Compound  Space group  Theory  Result
antiperovskite Sr$_3$SnO  -  MACE-MPA-0 (machine-learned potential)  volume of the conventional unit cell 137.4 Å³; number of atoms in the cell 5
La2AgGe3Si3  Amm2  SevenNet-0 (machine-learned potential)  volume of the conventional unit cell 395.0 Å³; number of atoms in the cell 18
rhombohedral LuGeCl$_7$  R$\bar{3}$  HSEsol  volume of the conventional unit cell (hexagonal axes) 2135 Å³; number of atoms in the cell 54
trigonal Zr$_2$IBr$_3$  P3m1  r²SCAN+rVV10  volume of the conventional unit cell 474.3 Å³; number of formula units Z 3
monoclinic ZrTi$_3$B$_2$  Cm  r²SCAN  volume of the conventional unit cell 168.2 Å³; number of formula units Z 2; volume per atom 14.02 Å³
trigonal Ta$_4$Mn$_6$NiAu  P$\bar{3}$m1  HSEsol  volume of the conventional unit cell (12 atoms) 156.5 Å³
orthorhombic Sn$_2$HgSeTe$_2$  Imm2  HSE  volume of the conventional unit cell (12 atoms) 353.4 Å³
orthorhombic Fe4HoSi2  Pmn21  GGA-PBE  volume of the conventional unit cell 188.3 Å³; number of atoms in the cell 14